| Formula | Space group | Method | Remark | Result |
|---|---|---|---|---|
| Al1 As5 Ga2 La2 | I-4m2 | HISS | - | volume of the conventional unit cell 571.0 Å³; number of formula units Z 2 |
| dilithium disulfide (LiS) | P-1 | r2SCAN | - | unit cell volume (4 atoms) 71.01 Å³ |
| Bi1 O14 Sb3 Sn4 | R-3m | PBE | - | cell volume (hexagonal axes) 908.3 Å³; number of atoms in the cell 66 |
| Ti2Pd2GaSb | Fdd2 | PBEsol | doubtful: it relaxed to a cell whose proportions differ from the given one's by over 8% | volume of the conventional unit cell 873.1 Å³; number of formula units Z 8 |
| Li1 Mn1 Np1 S4 | C2/c | r2SCAN | - | volume of the conventional unit cell 613.5 Å³; number of formula units Z 4 |
| chalcopyrite silver aluminium diselenide | - | SevenNet-l3i5 (machine-learned potential) | - | unit cell volume 406.1 Å³; number of atoms in the cell 16 |
| F2 I1 La1 | R-3m | HSE06+D3 | - | cell volume (hexagonal axes) 537.8 Å³; number of atoms in the cell 24 |
| Be1 Cd1 Te4 Zn2 | P-42m | MACE-MPA-0 (machine-learned potential) | - | unit cell volume 236.4 Å³; number of atoms in the cell 8 |
| Au1 Bi2 Sb2 Sr4 | C2/m | r2SCAN+rVV10 | - | volume of the conventional unit cell 626.8 Å³; number of formula units Z 2; volume per atom 34.82 Å³ |
| Fe2Al4Si5O18 | Cccm | r2SCAN+U | - | conventional cell volume 1585 Å³; number of formula units Z 4 |
| KY2NbO6 | C2/m | HSE06 | - | volume of the unit cell 556.3 Å³; number of formula units Z 4; volume per atom 13.91 Å³ |
| Ga4PAsSb2 | Cm | PBEsol | - | unit cell volume 395.3 Å³; number of atoms in the cell 16; volume per atom 24.71 Å³ |
| KCdAs | P4/nmm | PBEsol | - | volume of the conventional unit cell (Z = 2) 160.5 Å³; volume per atom 26.75 Å³ |
| MgAg2SiTeSe3 | Cm | HSE06 | - | unit-cell volume (Z = 2) 427.6 Å³ |
| SnO2 | I-42d | SevenNet-l3i5+D3(BJ) (machine-learned potential) | - | volume of the unit cell (12 atoms) 265.9 Å³; volume per atom 22.16 Å³ |
| magnesium titanium trioxide (MgTiO3) | Cmc2_1 | PBEsol | - | unit cell volume 205.4 Å³; number of formula units Z 4; volume per atom 10.27 Å³ |
| Ba8 O6 Sn1 | I4/mmm | r2SCAN | - | conventional cell volume 1548 Å³; number of formula units Z 4 |
| Fe2 Pt1 | C2/m | PBEsol | - | unit cell volume (Z = 4) 155.0 Å³ |
| Os | P63/mmc | r2SCAN | - | unit cell volume 28.02 Å³; number of atoms in the cell 2 |
| Ge2 Pt5 | P4/mmm | r2SCAN | - | unit-cell volume (Z = 1) 110.4 Å³; volume per atom 15.77 Å³ |
| H2 I2 Rb1 | P-4m2 | r2SCAN | - | unit cell volume (Z = 2) 308.4 Å³ |
| Co2 Pd1 Pt1 Sn2 | P3m1 | PBEsol | - | cell volume (Z = 1) 90.99 Å³ |
| Ag2 Cu1 Li3 | Amm2 | r2SCAN | - | volume of the unit cell 182.3 Å³; number of atoms in the cell 12; volume per atom 15.19 Å³ |
| Cu1 Nb1 | P4/mmm | AM05 | - | cell volume 28.84 Å³; number of formula units Z 1; volume per atom 14.42 Å³ |